Calculated properties

Calculations on GaCu2Ca3 (P4/mmm) with DFT-HSE06 yield an electronic density of states near the Fermi level (within about 0.2 eV) of 0.618 states/eV per atom, a G_H of 19.77 GPa, an E_Hill of 49.92 GPa, a C11 of 55.32 GPa, a C12 of 18.79 GPa and a C13 of 28.27 GPa.
With DFT-PBEsol, we obtain for ZrGe (zirconium monogermanide) (P63/mmc) (atoms initially in the NiAs-type arrangement) an electronic density of states near the Fermi level (within about 0.2 eV) of 0.398 states/eV per atom, an average v_F of 3.941 10⁵ m/s, a G_H of 47.60 GPa, an E_Hill of 125.1 GPa, a ΔE (vs. Pnma phase) of 297.7 meV/atom and a Poisson's ratio (Hill) of 0.315.